Calculated properties

[DFT-PBEsol] WSi₂C₃ (#156): volume of the unit cell (Z = 1) = 66.69 Å³, volume per atom = 11.11 Å³
[HSE06+D3] Bi2O3 (P4/nmm): volume of the unit cell = 159.8 Å³, number of atoms in the cell = 10
[DFT-PBE] Si₈GeC₅Sn₂ (#156): volume of the unit cell (16 atoms) = 245.8 Å³, volume per atom = 15.36 Å³
[DFT-PBE] hieratite (K₂SiF₆): unit cell volume = 568.4 Å³, number of formula units Z = 4
[DFT-PBE] Mg2Au (Pnma): unit cell volume (Z = 4) = 233.6 Å³
[BLYP] Co₂B (#140): conventional cell volume = 109.6 Å³, number of formula units Z = 4, volume per atom = 9.133 Å³
[DFT-r2SCAN] Ce2O(CN2)2 (C2/c): cell volume V = 485.6 Å³, number of atoms in the cell = 36, volume per atom = 13.49 Å³
[r2SCAN+rVV10] Y₂Co₂Se₅ (#8): volume of the unit cell (Z = 12) = 2701 Å³, volume per atom = 25.01 Å³
[rVV10] C₆H₈B₂O₄ (#2): unit cell volume (Z = 1) = 177.2 Å³, volume per atom = 8.859 Å³
[DFT-PBEsol] KBTiO₄ (#82): cell volume V (14 atoms) = 206.1 Å³
[r2SCAN+D3(BJ)] BaGa₂Se₄ (#66): unit-cell volume (28 atoms) = 803.7 Å³
[DFT-r2SCAN] Li₂AlH₅ (#123): unit cell volume = 79.60 Å³, number of formula units Z = 1
[PET-OMat-S (machine-learned potential)] NbTa₂ (#164): unit-cell volume = 54.89 Å³, number of formula units Z = 1, volume per atom = 18.30 Å³
[DFT-r2SCAN] CuMnO₃ (#161): conventional cell volume (hexagonal axes, 30 atoms) = 283.8 Å³
[DFT-PBEsol] Nb₃Ag₄ (#139): unit cell volume = 239.7 Å³, number of formula units Z = 2
[DFT-PBEsol] In₃Sn (#221): unit cell volume (4 atoms) = 104.4 Å³
[r2SCAN+rVV10] (BF3)(PF3) (P212121): cell volume (32 atoms) = 452.2 Å³, volume per atom = 14.13 Å³
[r2SCAN+rVV10] La₃TiBi₅ (#193): unit cell volume = 531.5 Å³, number of atoms in the cell = 18
[DFT-PBEsol] Pb2CdSSe2 (P-3m1): unit-cell volume = 152.2 Å³, number of formula units Z = 1
[DFT-r2SCAN] Sc₁₅Zr₂₁B₄C₃₆ (#99): unit cell volume = 981.2 Å³, number of formula units Z = 1
[DFT-r2SCAN] CuCrTiSe₄ (#74): volume of the conventional unit cell = 573.7 Å³, number of formula units Z = 4
[DFT-r2SCAN] TiCuSi (#62): unit cell volume = 163.1 Å³, number of atoms in the cell = 12
[DFT (LDA)] Re₂B (#70): unit-cell volume (48 atoms) = 539.5 Å³
[PET-OMat-S (machine-learned potential)] TiTaO₄ (#65): unit-cell volume = 137.5 Å³, number of formula units Z = 2, volume per atom = 11.46 Å³
[revTPSS] hexagonal MgB₂: conventional cell volume (Z = 1) = 28.53 Å³
[DFT-r2SCAN] MnPtZn (Pnma): conventional cell volume = 173.4 Å³, number of formula units Z = 4
[DFT-PBEsol] Na₄AuBiS₄ (#12): cell volume V (Z = 2) = 479.2 Å³
[DFT-PBEsol] La₄CoAg₂ (#12): unit cell volume = 372.4 Å³, number of formula units Z = 2
[DFT-PBEsol] WHfCN (#123): cell volume (4 atoms) = 43.63 Å³
[DFT-PBEsol] Sr₂RhH₂ (#139): cell volume V (10 atoms) = 211.2 Å³
[r2SCAN+rVV10] HfP₂ (#11): cell volume V = 97.80 Å³, number of formula units Z = 2
[DFT-r2SCAN] Li₂MgPb (#194): unit cell volume (8 atoms) = 182.0 Å³, volume per atom = 22.74 Å³